Simulation summary

Within r2SCAN meta-GGA, ScCoPt₅Sn (space group P4/mmm, #123) is found to have a formation energy with respect to competing phases of 44 meV/atom.

Within r2SCAN+rVV10, C₄H₂₀N₁₈O₂ (space group P-1, #2) is found to have a V/N of 8.2 Å3/atom.

Within GGA-PBEsol, NaLiZrSe₃ (space group C2/m, #12) (remark: doubtful) is found to have a static dielectric constant ε0 of 29.0.

Within GGA-PBEsol, CaPdO₃ (space group P6₃22, #182) is found to have a C44 of 48.91 GPa, a Poisson's ratio from the Hill-averaged bulk and shear moduli of 0.309, a polycrystalline P-wave velocity of 5.880 km/s, an aggregate shear-wave velocity VS of 3.089 km/s and a Debye temperature from elastic constants of 433.6 K.

Y₄PtPTe₂ (space group P2/m, #10) was studied in r2SCAN+rVV10, where its 46 component of the elastic stiffness tensor in Voigt notation equals 17.4 GPa.

Within r2SCAN meta-GGA, Zr4FePt (space group I422) is found to have a V/N of 19.9 Å3/atom.

Within r2SCAN+rVV10 with HSE06 band edges, a monoclinic Mg₃P₂O₈ (011)/monoclinic HfZrO₄ (10-2) [ferroelectric hafnia (210)] junction is found to have a VBM of Mg₃P₂O₈ relative to HfZrO₄ of -1.73 eV and a CBM of Mg₃P₂O₈ relative to HfZrO₄ of -0.210 eV.

Within r2SCAN meta-GGA, Ba₄PoO₆ (space group R-3c, #167) is found to have a theoretical electronic band gap of 2.25 eV.

Within r2SCAN+U+rVV10, CsCoMnCl₆ (space group C2, #5) is found to have a principal component of the electric field gradient at the cesium site of -8.31 ×10²¹ V/m², a Cs quadrupolar asymmetry parameter ηQ of 0.04, a magnitude of the Cs quadrupole coupling constant of 0.690 MHz, a highest-frequency Cs NQR line of 0.148 MHz, a principal component of the electric field gradient at the cobalt site of -8.57 ×10²¹ V/m² and a Co quadrupolar asymmetry parameter ηQ of 0.28.

Within r2SCAN meta-GGA, Cu2FeGeS4 (space group I-4) is found to have a principal component of the electric field gradient at the sulfur site of 12.2 ×10²¹ V/m², a S quadrupolar asymmetry parameter ηQ of 0.06, a magnitude of the S quadrupole coupling constant of 20.4 MHz and a highest-frequency S NQR line of 10.2 MHz.

ZnGeAsP (space group I2₁2₁2₁, #24) was studied in r2SCAN meta-GGA, where its effective e33 along the optimum direction equals 0.11 C/m2, its highest longitudinal piezoelectric charge constant d equals 0.9 pC/N, its maximum shear piezoelectric coefficient d equals 2.1 pC/N, its magnitude of the piezoelectric charge constant under hydrostatic pressure equals 0.0 pC/N, its longitudinal piezoelectric g constant maximised over direction equals 7.3 mV m/N and its highest thickness coupling coefficient k_t² equals 0.1 %.

K₅VO₄F₂ (space group Amm2, #38) was studied in r2SCAN meta-GGA, where its V/N equals 18.8 Å3/atom.

Within PET-OMAD-S+D3(BJ) (machine-learned potential), CsMgAgS₂ (space group Cmme, #67) (-3% biaxial strain in the (010) plane) is found to have a lowest zone-center optical phonon frequency (negative if imaginary) of 15.57 1/cm.

Within r2SCAN+rVV10, tetragonal MoO₂ (001) on top of cubic TiN (100) is found to have an ideal work of separation (W_sep) of 2.05 J/m^2, a minimum interfacial distance of 1.93 angstrom and a contact potential difference Φ(MoO₂) − Φ(TiN) of 1.37 eV.

Within r2SCAN with HSE06 band edges, the Zr_Ho defect in Ho₂Si₄CN₆ (space group P2₁/c, #14) (site 4e at 0.16 0.09 0.42, in the growth that favours it most) (remark: further charges may be stable) is found to have an E_form at the VBM (q = +1) of -1.89 eV, an E_form at the VBM (q = 0) of 1.39 eV, an E_form at the VBM (q = -1) of 5.40 eV, an E_form at the VBM (q = -2) of 9.88 eV and an E_form at the VBM (q = -3) of 15.06 eV.

Within r2SCAN meta-GGA, BiNb5O15 (space group P-1) is found to have a crystal density of 5.87 g/cc, a formation energy with respect to competing phases of 56 meV/atom and a crystal binding energy relative to isolated atoms of 6.20 eV per atom.